Computed values

K2TlS2 (Cmc21) / hybrid DFT (HSE06) / calculated band gap 0.00 eV
Cr4BC (P4/mbm) / HSE12s / calculated band gap 0.00 eV
Sr7Sb3N2 (I4/mmm) / r2SCAN+rVV10 / calculated band gap 0.00 eV
CaSnO3 (Pnma) / DFT (r2SCAN) / calculated band gap 3.25 eV [experimental value: optical gap = 4.44 eV (perovskite)]
β-BaZr(PO4)2 / GW (G₀W₀@r2SCAN) / calculated band gap 7.10 eV
CaF2-type CoSi2, biaxially strained by -1% in the (001) plane / hybrid DFT (HSE06) / calculated band gap 0.00 eV
MgZrO3 (Imma) / hybrid DFT (HSE06) / calculated band gap 4.78 eV
Zn2SiS4 (I-42m) / DD-RSH-CAM with spin-orbit coupling / calculated band gap 4.84 eV
Nd(BF4)3 (P63/m) / hybrid DFT (HSE06) (remark: 4f levels left out) / calculated band gap 10.22 eV
TlAgAlOF5 (Imma) / hybrid DFT (HSE06) / calculated band gap 2.11 eV
Sr5PbSe6 (C2/m) / hybrid DFT (HSE06) / calculated band gap 3.22 eV
LiTlSn2I6 (R3) / r2SCAN+rVV10 / calculated band gap 1.60 eV